crystal	symmetry	functional	remark	result
orthorhombic Au2V	Cmcm	HSE	doubtful	volume of the unit cell 204.4 Å³; number of atoms in the cell 12; volume per atom 17.03 Å³
orthorhombic ordered Rb0.5Li0.5FeO2	Pma2	r²SCAN	-	unit-cell volume (16 atoms) 238.7 Å³